* Rb3LuCl6 (space group Fm-3m): DFT-PBE volume of the unit cell 1482 Å³, number of formula units Z 4, volume per atom 37.04 Å³